{"compound": "Sc₄Te₄Se", "space_group": "C2/m", "method": "r²SCAN+rVV10", "unit cell volume (Z = 2) [Å³]": 468.2}
{"compound": "MgGeTeO₆", "space_group": "P312", "method": "r²SCAN-L", "unit cell volume [Å³]": 97.58, "number of formula units Z": 1}
{"compound": "MgNi₂Bi₄", "space_group": "Cmcm", "method": "r²SCAN+rVV10", "unit cell volume (28 atoms) [Å³]": 670.3}
{"compound": "FeB₄", "space_group": "Pnnm", "method": "DFT (LDA)", "unit cell volume (Z = 2) [Å³]": 68.65}
{"compound": "InVO4", "space_group": "Cmcm", "method": "r²SCANh", "unit cell volume [Å³]": 322.6, "number of atoms in the cell": 24}
{"compound": "CaCdPF", "space_group": "P4/nmm", "method": "DFT-PBE", "unit cell volume [Å³]": 151.0, "number of formula units Z": 2, "volume per atom [Å³]": 18.88}
{"compound": "VSn2Se6", "space_group": "R-3", "method": "r²SCAN+D3(BJ)", "remark": "not the ground state; doubtful", "unit cell volume (hexagonal axes) [Å³]": 653.0, "number of atoms in the cell": 27}
{"compound": "LuFe₆Sn₆", "space_group": "P6/mmm", "method": "DFT-PBEsol", "unit cell volume (13 atoms) [Å³]": 213.6}
{"compound": "CaGeTeSe", "space_group": "P2/m", "method": "PET-MAD-S 1.6 (machine-learned potential)", "unit cell volume [Å³]": 220.0, "number of formula units Z": 2}
{"compound": "Hf₇TaC₈", "space_group": "Fm-3m", "method": "DFT-r2SCAN", "unit cell volume [Å³]": 785.9, "number of formula units Z": 4}
{"compound": "Cd₂BeO₃", "space_group": "P2₁", "method": "DFT-r2SCAN", "unit cell volume (Z = 6) [Å³]": 401.4}
{"compound": "LaY3Mg", "space_group": "C2/m", "method": "DFT-r2SCAN", "unit cell volume [Å³]": 650.2, "number of atoms in the cell": 20}
{"compound": "Li₃VTe₄", "space_group": "Pm-3m", "method": "DFT-PBEsol", "unit cell volume [Å³]": 204.7, "number of formula units Z": 1, "volume per atom [Å³]": 25.59}
{"compound": "rock-salt TaC", "method": "PET-OMat-S (machine-learned potential)", "unit cell volume (Z = 4) [Å³]": 89.77, "volume per atom [Å³]": 11.22}
{"compound": "Au₈Li", "space_group": "I4/mmm", "method": "DFT (LDA)", "unit cell volume [Å³]": 290.9, "number of atoms in the cell": 18, "volume per atom [Å³]": 16.16}
{"compound": "Sc4S2TeSeCl4", "space_group": "Cm", "method": "r²SCAN+D3(BJ)", "unit cell volume (Z = 2) [Å³]": 596.6, "volume per atom [Å³]": 24.86}
{"compound": "Ni₅O₈", "space_group": "C2/m", "method": "DFT-r2SCAN", "remark": "not the ground state", "unit cell volume (Z = 2) [Å³]": 242.5, "volume per atom [Å³]": 9.328}
{"compound": "InGaO₃", "space_group": "R-3", "method": "DFT-PBEsol", "unit cell volume (hexagonal axes) [Å³]": 335.9, "number of atoms in the cell": 30}
{"compound": "chalcopyrite CuAlS₂", "method": "MACE-MPA-0 (machine-learned potential)", "unit cell volume (16 atoms) [Å³]": 301.2}
{"compound": "ZrSi", "space_group": "Cmmm", "method": "DFT-r2SCAN", "unit cell volume [Å³]": 73.14, "number of atoms in the cell": 4}
{"compound": "La5Ag", "space_group": "P4/mmm", "method": "HSE12s", "unit cell volume (6 atoms) [Å³]": 215.5}
{"compound": "ZnNi₄O₈", "space_group": "Imm2", "method": "r²SCAN+U", "unit cell volume (Z = 2) [Å³]": 262.1, "volume per atom [Å³]": 10.08}
{"compound": "SrAu₂Ge₂", "space_group": "Fmmm", "method": "DFT-PBEsol", "unit cell volume [Å³]": 422.0, "number of atoms in the cell": 20}
{"compound": "Zr₂ZnC", "space_group": "R-3m", "method": "PET-MAD-S 1.6 (machine-learned potential)", "unit cell volume (hexagonal axes) [Å³]": 203.0, "number of formula units Z": 3}
{"compound": "Zn₃PbTe₄", "space_group": "Pm-3m", "method": "DFT-r2SCAN", "unit cell volume [Å³]": 212.6, "number of formula units Z": 1}
{"compound": "BaZrTe₃", "space_group": "Cmmm", "method": "DFT-HSE06", "unit cell volume (20 atoms) [Å³]": 719.4, "volume per atom [Å³]": 35.97}
{"compound": "Be2VN3", "space_group": "Cmc21", "method": "HSEsol", "unit cell volume (24 atoms) [Å³]": 202.6, "volume per atom [Å³]": 8.440}
{"compound": "BaAg₂AsSe₄", "space_group": "I222", "method": "r²SCAN+rVV10", "unit cell volume [Å³]": 428.5, "number of atoms in the cell": 16}
{"compound": "BaCuZn₂", "space_group": "R3m", "method": "DFT-r2SCAN", "unit cell volume (hexagonal axes) [Å³]": 282.3, "number of formula units Z": 3}
{"compound": "TmAg2In", "space_group": "Fm-3m", "method": "PET-OMat-S (machine-learned potential)", "unit cell volume [Å³]": 333.6, "number of formula units Z": 4}
{"compound": "Cd₃S₂Se", "space_group": "Fdd2", "method": "DFT-HSE06", "unit cell volume [Å³]": 2554, "number of formula units Z": 16}
{"compound": "Sr₂Ca₂Cd₂As₂SbP", "space_group": "Cm", "method": "vdW-DF-cx", "unit cell volume [Å³]": 534.0, "number of formula units Z": 2}